## rhombohedral InAl(BO₃)₂ [R3̄, No. 148]
DFT-HSE06 results
unit cell volume (hexagonal axes): 273.3 Å³
number of atoms in the cell: 30

## cubic RhAsTe [P2₁3, No. 198]
DFT-r2SCAN results
conventional cell volume (Z = 4): 238.8 Å³
volume per atom: 19.90 Å³

## tetragonal praseodymium iron silicide (PrFeSi) [P4/nmm, No. 129]
DFT-r2SCAN results
volume of the conventional unit cell (Z = 2): 120.4 Å³
volume per atom: 20.07 Å³

## hexagonal scandium niobium boride (Sc₂NbB₆) [P6/mmm, No. 191]
r2SCAN+rVV10 results
unit-cell volume: 86.83 Å³
number of formula units Z: 1
volume per atom: 9.648 Å³

## antiferrodistortive SrTiO₃
DFT-PBEsol results
volume of the unit cell: 235.1 Å³
number of atoms in the cell: 20

## VO2(B) [C2/m]
r2SCAN+U results
unit cell volume (Z = 8): 273.1 Å³
volume per atom: 11.38 Å³

## monoclinic strontium nitride (Sr₃N₂) [C2/m, No. 12]
PBE0 results
volume of the conventional unit cell (30 atoms): 635.9 Å³
volume per atom: 21.20 Å³

## CsMgTiF6 [Imma]
r2SCAN+U results
conventional cell volume (36 atoms): 566.3 Å³

## spinel ZnGa2O4 [Fd-3m]
DFT (LDA) results
unit cell volume (56 atoms): 570.5 Å³

## tetragonal intermetallic Mg₄RuAg₃ [P4/mmm, No. 123]
BEEF-vdW results
unit-cell volume: 144.9 Å³
number of formula units Z: 1
volume per atom: 18.11 Å³

## monoclinic scandium aluminum germanide (Sc₂AlGe) [P2₁/m, No. 11]
DFT-r2SCAN results
volume of the conventional unit cell: 160.1 Å³
number of formula units Z: 2

## Zr8AlIn [P4/m]
PET-OMat-S (machine-learned potential) results
cell volume: 222.5 Å³
number of formula units Z: 1
volume per atom: 22.25 Å³